Nb3CrSe6 [#1] by r2SCAN meta-GGA -> electric field gradient (EFG) V_zz at chromium nuclei 1.65 ×10²¹ V/m², chromium electric field gradient (EFG) asymmetry parameter 0.89, Cr quadrupolar coupling magnitude 5.98 MHz, highest-frequency Cr NQR line 3.36 MHz
Al3InSc2N6 [#164] by GAM -> single-crystal elastic constant C13 78.66 GPa, single-crystal elastic constant C33 451.4 GPa, single-crystal elastic constant C44 105.6 GPa, isotropic Poisson ratio (VRH) 0.259, longitudinal sound velocity v_l (polycrystalline) 8.431 km s⁻¹, v_t (polycrystal) 4.808 km s⁻¹
LaCuZnFeO6 [Pc] by r2SCAN+U -> ΔE_hull 138 meV per atom, D_calc 6.29 g cm⁻³
P-3m1 Ba3MgNb2O9(01-11) on Pm-3m SrTiO3(100) by r2SCAN+rVV10 with HSE06 band edges -> band offset VBM(film) − VBM(substrate) -0.418 eV, band offset CBM(film) − CBM(substrate) 0.505 eV
ordered Ba0.2Sr0.8S [#71], at 600 kelvin by r2SCAN+rVV10 -> phonon frequency below which 50% of the heat is carried 47 1/cm, phonon frequency below which 90% of the heat is carried 127 1/cm
Al3PdSc4 [#123] by r2SCAN meta-GGA -> ratio of absorption cross-section to particle volume for a small sphere suspended in water at wavelengths of 400 to 700 nm 17 μm²/μm³, ratio of absorption cross-section to particle volume for a small sphere suspended in water at wavelengths of 700 to 1350 nm 4.4 μm²/μm³
Ca2BrClF2 [#99] by r2SCAN+rVV10 -> electric field gradient (EFG) V_zz at bromine nuclei -2.69 ×10²¹ V/m², bromine electric field gradient (EFG) asymmetry parameter 0.00, Br quadrupolar coupling magnitude 20.1 MHz, highest-frequency Br NQR line 10.1 MHz, electric field gradient (EFG) V_zz at chlorine nuclei -4.41 ×10²¹ V/m², chlorine electric field gradient (EFG) asymmetry parameter 0.00
Na2Ni3O7 [P-1] by r2SCAN+U -> average volume per atom 10.7 Å³/atom
Pt7Ge2Sb [#139] by r2SCAN meta-GGA -> ratio of absorption cross-section to particle volume for a small sphere suspended in water at wavelengths of 400 to 700 nm 14 μm²/μm³, ratio of absorption cross-section to particle volume for a small sphere suspended in water at wavelengths of 700 to 1350 nm 3.1 μm²/μm³
BiNdSr2O6 [#14] by r2SCAN meta-GGA -> K/μ 2.03, v_l 5.52 km s⁻¹, transverse elastic wave velocity v_t 3.01 km s⁻¹, Debye velocity 3.36 km s⁻¹, Debye characteristic temperature 400 K, minimum lattice thermal conductivity κ_min 1.0 W m-1 K-1
Sn2Cu2La [#139] by r2SCAN meta-GGA -> 450 nm reflectance 51 %, 550 nm reflectance 51 %, 633 nm reflectance 49 %, 650 nm reflectance 50 %
PtBaP [#14] by r2SCAN+rVV10 -> plasma frequency 0.74 eV, root-mean-square Fermi velocity 3.41 ×10⁵ m/s, figure of merit ρ_0λ 323 ×10⁻¹⁶ Ω m², smallest intraband plasma frequency 0.25 eV, max. plasma freq. 0.91 eV, ρλ along the most favorable axis 212 ×10⁻¹⁶ Ω m²